- Li2WO4 (dilithium tungstate) [P212121], window: 700 1400: r²SCAN dominant Raman peak position (700–1400 cm⁻¹ window) 857 cm⁻¹, Raman efficiency of the most intense line between 700 and 1400 cm⁻¹ 484.5 10⁻⁹ per cm and steradian, total Raman efficiency S_tot in the 700–1400 cm⁻¹ window without LO lines 822.4 10⁻⁹ per cm and steradian, fraction of the full spectrum's integrated Raman intensity due to the strongest line from 700 to 1400 cm⁻¹ 22 %, ω_max(Γ) without LO-TO splitting 926 cm⁻¹